First-principles data

cubic LiRh3Au4In8 [Pm-3m] / r2SCAN / total spin moment: 0.00 μB/formula unit
K4FeOsRu2O12 [R3m] / PBEsol (remark: doubtful; another spin order may be lower) / net moment: 3.96 μB/formula unit
orthorhombic TmSeO3Cl [Pnma] / HSE06 (remark: other calculations of this phase find no net moment) / magnetic moment per formula unit: 2.00 μB
FeNi2B3 [C2/m] / PBE (remark: another spin order may be lower) / magnetic moment per formula unit: 0.69 μB
tetragonal Ca2Eu2Sb2O [I4/mmm] / r2SCAN+rVV10 (remark: the magnetic order is undecided) / net magnetic moment: 14.0 μB/formula unit
hexagonal RhCo3 [P-6m2] / PBE / total magnetic moment: 0.00 μB per formula unit
CaYbFeN2 [C2/m] / r2SCAN / net magnetic moment per formula unit: 0.00 μB
ZnBe2Se3 [Imm2] / HSE06 / net moment: 0.00 μB/formula unit
rhombohedral AuCrTe2 [R-3m] / LDA (remark: other calculations of this phase find no net moment) / total spin moment: 3.02 μB/formula unit
cubic Cr3TiN4 [Pm-3m] / r2SCAN / net magnetic moment: 2.70 μB/formula unit
orthorhombic AgFeZrF7 [Cmcm] / r2SCAN (remark: another spin order may be lower) / net magnetic moment: 4.0 μB per formula unit
orthorhombic Nb5Co4Ge [Imma] / r2SCAN / net moment: 2.9 μB per formula unit
tetragonal Mn2ZnAl [P4/mmm] / r2SCAN / magnetic moment: 0.00 μB/formula unit
rhombohedral Cs2KAg3P2 [R-3m] / r2SCAN+rVV10 / net moment: 0.00 μB per formula unit
LaW2Si2C [P4/mmm] / r2SCAN / total magnetic moment: 0.00 μB/formula unit
D03 Fe3Ge / r2SCAN / magnetic moment per formula unit: 7.15 μB
TaCo2Si2 [I4/mmm] / r2SCAN+rVV10 / magnetic moment per formula unit: 0.00 μB
Zn4B6O12Se [I-43m] / r2SCAN+rVV10 / net moment per formula unit: 0.00 μB
tetragonal Cu2AlBS4 [I-42m] / r2SCAN+rVV10 / total magnetic moment per formula unit: 0.00 μB
ThCr2B6 [Immm] / r2SCAN / total magnetic moment: 0.00 μB per formula unit
orthorhombic dipotassium tungstate [Pnma] / r2SCAN+rVV10 / total spin moment per formula unit: 0.00 μB
monoclinic Ni(ClO4)Cl [C2/c] / r2SCAN+U / total spin moment: 0.00 μB per formula unit
cubic ZrIrCoAl [F-43m] / TPSS (remark: other calculations of this phase find no net moment) / magnetic moment: 1.0 μB per formula unit
trigonal MnFePtPd9 [P3m1] / optB88-vdW (remark: another spin order may be lower) / net moment per formula unit: 9.96 μB